We ran vdW-DF-C09 on delafossite silver gallate (No. 166) and found that its volume of the conventional unit cell (hexagonal axes) is 145.8 Å³ and its number of formula units Z is 3.

When LuInO3 (R-3) is calculated with PBEsol, the conventional cell volume (hexagonal axes) is 394.9 Å³, the number of atoms in the cell is 30 and the volume per atom is 13.16 Å³.